RbCoInCl6 [C2]; r2SCAN+U+rVV10; 300 K effective density of valence-band states NV 4.6e+20 per cm³; E(VB) − E(VB−1) in the spin channel of the valence-band maximum 0.00 eV; energy offset to the valence-band maximum of the other spin channel 0.06 eV
ZnAl2VO6 [C2/c]; r2SCAN+U; 300 K effective density of valence-band states NV 3.7e+20 per cm³; E(VB) − E(VB−1) in the spin channel of the valence-band maximum 0.09 eV; energy offset to the valence-band maximum of the other spin channel 1.38 eV
V3Sb(PO4)4 [Pm]; r2SCAN+U; 300 K effective density of valence-band states NV 4.2e+20 per cm³; E(VB) − E(VB−1) in the spin channel of the valence-band maximum 0.07 eV; energy offset to the valence-band maximum of the other spin channel 0.87 eV
USe2O7 [P-1]; r2SCAN+rVV10; 300 K effective density of valence-band states NV 8.2e+19 per cm³; energy separation between the two highest valence bands 0.06 eV
Cs3Na3MnCl8 [R-3m]; r2SCAN+U+rVV10; 300 K effective density of valence-band states NV 1.2e+21 per cm³; E(VB) − E(VB−1) in the spin channel of the valence-band maximum 0.00 eV; energy offset to the valence-band maximum of the other spin channel 0.90 eV
Rb2La2NpS6 [C2/m]; r2SCAN+rVV10; 300 K effective density of valence-band states NV 4.9e+20 per cm³; E(VB) − E(VB−1) in the spin channel of the valence-band maximum 0.00 eV; energy offset to the valence-band maximum of the other spin channel 0.63 eV
NaTlPuBr6 [P-31c]; r2SCAN+rVV10; 300 K effective density of valence-band states NV 1.3e+19 per cm³; E(VB) − E(VB−1) in the spin channel of the valence-band maximum 0.21 eV; energy offset to the valence-band maximum of the other spin channel 0.13 eV
K8Co3O8 [C2/m]; r2SCAN+U; 300 K effective density of valence-band states NV 1.5e+21 per cm³; E(VB) − E(VB−1) in the spin channel of the valence-band maximum 0.00 eV; energy offset to the valence-band maximum of the other spin channel 0.65 eV
Am2(CN2)Cl2 [C2/m]; r²SCAN; 300 K effective density of valence-band states NV 1.1e+20 per cm³; E(VB) − E(VB−1) in the spin channel of the valence-band maximum 0.08 eV
PbMnNpO5 [P-1]; r2SCAN+U; 300 K effective density of valence-band states NV 3.3e+20 per cm³; E(VB) − E(VB−1) in the spin channel of the valence-band maximum 0.01 eV; energy offset to the valence-band maximum of the other spin channel 1.04 eV
GaMo4Te4Se4 [F-43m]; r²SCAN; 300 K effective density of valence-band states NV 9.3e+19 per cm³; E(VB) − E(VB−1) in the spin channel of the valence-band maximum 0.00 eV; energy offset to the valence-band maximum of the other spin channel 0.07 eV
C16H12Br2CuN8 [P-1]; r2SCAN+rVV10; 300 K effective density of valence-band states NV 4.9e+20 per cm³; E(VB) − E(VB−1) in the spin channel of the valence-band maximum 0.46 eV; energy offset to the valence-band maximum of the other spin channel 0.48 eV
SnNb3(PO4)6 [R3]; r²SCAN; 300 K effective density of valence-band states NV 6.3e+20 per cm³
InWO4 [Cmmm]; r2SCAN+U; 300 K effective density of valence-band states NV 5.6e+19 per cm³; E(VB) − E(VB−1) in the spin channel of the valence-band maximum 1.77 eV; energy offset to the valence-band maximum of the other spin channel 1.45 eV
C5H10Cl2CuN4 [P-1]; r2SCAN+rVV10; 300 K effective density of valence-band states NV 1.5e+21 per cm³; E(VB) − E(VB−1) in the spin channel of the valence-band maximum 0.09 eV; energy offset to the valence-band maximum of the other spin channel 0.00 eV
VCrAl [I4mm]; r²SCAN; 300 K effective density of valence-band states NV 2.5e+20 per cm³; E(VB) − E(VB−1) in the spin channel of the valence-band maximum 0.44 eV; energy offset to the valence-band maximum of the other spin channel 0.33 eV